First-principles data

HSE06 hybrid DFT gives B4 Mo1 Nb1 W2 (No. 38) a cell volume V of 167.3 Å³ and a number of atoms in the cell of 16.
PET-OMAD-S (machine-learned potential) gives Ge2 Mo1 Si2 W1 (No. 65) a cell volume V (12 atoms) of 169.2 Å³.
r2SCAN meta-GGA predicts that C2 N2 Ta1 Ti3 (No. 166) has a cell volume V (hexagonal axes, Z = 3) of 241.9 Å³.
r2SCAN meta-GGA gives Ca1 Ga2 Te6 W1 (No. 2) a cell volume V (80 atoms) of 2641 Å³.
r2SCAN+rVV10 predicts that F2 Ge2 S3 (No. 20) has a cell volume V (28 atoms) of 567.0 Å³.
r2SCAN+D3(BJ) predicts that TiPtO4 (C2/m) has a cell volume V (12 atoms) of 139.6 Å³ and a volume per atom of 11.63 Å³.
HSE06+D3 gives O22 Pb18 Pd1 Ti1 (No. 79) a cell volume V of 1486 Å³, a number of formula units Z of 2 and a volume per atom of 17.69 Å³.
optB88-vdW predicts that S5 Se3 Ta2 W2 (No. 8) has a cell volume V of 488.0 Å³ and a number of formula units Z of 2.